DFT results

compound; space group; system; functional; remark; result
CaSeSrTe; R3m; F on the Te site, defect formation energy minimized over growth conditions; r²SCAN+rVV10 with HSE06 band edges; -; defect formation enthalpy with the Fermi energy at midgap 0.02 eV
AlGaPt₂Y; I4̄m2; -; DFT (r2SCAN); -; "free-carrier plasma energy without interband screening 6.21 eV; smallest principal Drude plasma energy ħω_p 5.18 eV; lowest plasmon excitation energy 14.39 eV; quasi-static Q_LSPR (−ε1/ε2) at 633 nm 1.2; solar absorptance of an opaque sample 31 %; VLT (10 nm film) 46 %"
Cs₂NaNi₃RhTe₆; R3̄m; temperature: 300, bands: hse06, carriers: holes, doping: 19; strained cells' levels (r²SCAN, without spin-orbit coupling); -; valence-band deformation potential 1.8 eV
CaCu₃Ga₂; P6/mmm; -; DFT (r2SCAN); -; "450 nm reflectance 56 %; 550 nm reflectance 55 %; 633 nm reflectance 57 %; 650 nm reflectance 58 %"
Li₂NbO₆Ta; R3; hole transport; HSE06 with spin–orbit coupling; -; "(S²σ/τ)_max at T = 300 K 19 ×10¹⁰ W/(m K² s); (S²σ/τ)_max at T = 600 K 35 ×10¹⁰ W/(m K² s); (S²σ/τ)_max at T = 900 K 40 ×10¹⁰ W/(m K² s)"
As₂CoLa; P4/nmm; -; DFT (PBEsol); -; "volumetric mass density 7.437 g cm⁻³; nearest-neighbor distance averaged over all atoms 2.623 angstrom; cell parameter a 3.894 angstrom; lattice constant c 10.24 angstrom; average As-site bond length (first coordination sphere) 2.739 angstrom"
In2S3; Cm; -; r²SCAN and r²SCAN+rVV10; signs depend on the cell's orientation; "electrooptic constant r62 19.2 pm/V; electrooptic constant r11 6.44 pm/V; electrooptic constant r21 5.42 pm/V; electrooptic constant r31 3.34 pm/V; electrooptic constant r53 1.52 pm/V; electrooptic constant r23 -1.23 pm/V"
InMoSn; Fddd; -; DFT (r2SCAN); -; "average Bader charge of Mo 0.03 e; average Bader charge of In 0.09 e; average Bader charge of Sn -0.12 e"